compound, symmetry, theory, result, measured
tetragonal Mo2ReB2, P4/mbm, r²SCAN, computed band gap 0.00 eV, -
monoclinic CsSb, P2_1/c, HSE, computed direct gap Eg^dir 1.19 eV, CsSb (P212121): band gap 0.8 eV
trigonal SrPb2As2, P-3m1, r2SCAN+rVV10, magnetic moment 0.00 μB per atom, -
LiHfNSe, Pmmn, r2SCAN+rVV10, E_f -1.75 eV per atom, -